Formula, Symmetry, Theory, Energy above the convex hull [meV atom⁻¹], Cohesion energy [eV atom⁻¹], Density of states at the Fermi energy [per eV per atom], Bare linear specific-heat coefficient γ_b [mJ/(mol K²)], Crystallographic density D_x [g/cm3]
LaNiSi2, "Cmcm, No. 63", r2SCAN meta-GGA, 0.0, 5.31, 0.41, 3.88, 5.85